{"compound": "SnGaTi4", "space_group": "No. 187", "method": "r2SCAN, from the Fermi surface", "direction-averaged plasma frequency [eV]": 2.21}
{"compound": "Ta4GeSi7", "space_group": "No. 180", "method": "r2SCAN, from the Fermi surface", "direction-averaged plasma frequency [eV]": 3.12}